Sc2InGaN4 in R3m; r2SCAN meta-GGA; unit cell volume (hexagonal axes): 268.5 Å³; number of formula units Z: 3
chalcopyrite ZnSnP2 in I-42d; r²SCANh; unit cell volume: 360.3 Å³; number of atoms in the cell: 16
tetragonal Mg6AuPd in P4/mmm; PET-OMat-S (machine-learned potential); unit cell volume: 152.0 Å³; number of formula units Z: 1
Cs5Fe2MnO6 in I-42d; PBE+U; unit cell volume (56 atoms): 1327 Å³
Ba2AgO4 in I4/mmm; DFT-LDA; unit cell volume: 212.6 Å³; number of atoms in the cell: 14
orthorhombic KCu2NbSe4 in Ama2; MACE-MPA-0 (machine-learned potential); unit cell volume: 882.1 Å³; number of formula units Z: 4
monoclinic Al31Ge16BiTe16 in P2; HSEsol; unit cell volume (Z = 1): 1697 Å³
Rb2PbSn in C2/c; r²SCAN+rVV10; unit cell volume: 1388 Å³; number of formula units Z: 8
orthorhombic Al2Te3 in Imm2; PBEsol+D3; unit cell volume (10 atoms): 303.3 Å³
Ac2NiHfSbAsF4 in P3m1; HSE06 hybrid DFT; unit cell volume (10 atoms): 184.9 Å³
trigonal K2PbF6 in P-3m1; r2SCAN meta-GGA; unit cell volume: 143.2 Å³; number of atoms in the cell: 9; volume per atom: 15.91 Å³
tetragonal MgZnTe2 in P-4m2; DFT (PBEsol); unit cell volume (4 atoms): 122.5 Å³